Q: What does r2SCAN+U give for Ac2NiVO6 [C2/m]?
A: The density is 8.81 g/cm³ and the energy above competing phases is -10 meV/atom.

Task: estimate the r2SCAN+rVV10 result for perovskite BaHfS₃.
Answer: density 5.62 g/cm³, energy above competing phases -28 meV/atom and cohesive energy 5.79 eV/atom

Task: estimate the r2SCAN+U result for Co₂Mn₃F₁₀ [C2/m].
Answer: density 4.18 g/cm³ and energy above competing phases 22 meV/atom

Q: What does r²SCAN give for Cs₄AgF₅ [I4]?
A: The density is 4.99 g/cm³, the energy above competing phases is 52 meV/atom and the cohesive energy is 3.48 eV/atom.

Q: What does PBE give for CdSbS₂Br [C2/m]?
A: The density is 4.83 g/cm³, the energy above competing phases is 14 meV/atom and the cohesive energy is 2.71 eV/atom.

Task: estimate the r²SCAN result for RhIrO₄ [Cmmm].
Answer: density 9.47 g/cm³, energy above competing phases -8 meV/atom, cohesive energy 4.97 eV/atom and states at Fermi level 0.43 per eV per atom

Task: estimate the r2SCAN+rVV10 result for Li₄CrSe₂Br₃ [P3̄m1].
Answer: density 4.15 g/cm³, energy above competing phases 7 meV/atom and cohesive energy 3.49 eV/atom

Q: What does r2SCAN+rVV10 give for BiGaO3 [R3c]?
A: The density is 9.05 g/cm³ and the cohesive energy is 4.52 eV/atom.

Q: What does r²SCAN give for Ti₃Pt₅ [Ibam]?
A: The density is 15.10 g/cm³, the energy above competing phases is -32 meV/atom, the cohesive energy is 6.33 eV/atom and the states at Fermi level is 0.57 per eV per atom.

Q: What does r²SCAN give for RhIrAl2 [P4/mmm]?
A: The density is 10.89 g/cm³, the energy above competing phases is 0 meV/atom, the cohesive energy is 6.04 eV/atom and the states at Fermi level is 0.30 per eV per atom.

Task: estimate the r²SCAN result for NaInAl₂S₄ [P4/mcc].
Answer: density 3.10 g/cm³, energy above competing phases 29 meV/atom and cohesive energy 4.00 eV/atom

Q: What does r²SCAN give for Li₂CuN [Pna2₁]?
A: The density is 3.75 g/cm³, the energy above competing phases is 170 meV/atom and the cohesive energy is 3.16 eV/atom.

Q: What does PBEsol give for Ta4Ru3B3 [P63mc]?
A: The density is 13.75 g/cm³ and the states at Fermi level is 0.64 per eV per atom.

Q: What does r²SCAN give for Na₂RuNbO₆ [P2₁/c]?
A: The density is 4.95 g/cm³, the energy above competing phases is 10 meV/atom and the cohesive energy is 5.26 eV/atom.

Task: estimate the r2SCAN+U result for Cr2O5 [C2/c].
Answer: density 3.49 g/cm³, energy above competing phases 61 meV/atom and states at Fermi level 0.05 per eV per atom

Task: estimate the r2SCAN+U result for Fe₂ScVO₆ [R3].
Answer: density 4.79 g/cm³ and energy above competing phases 30 meV/atom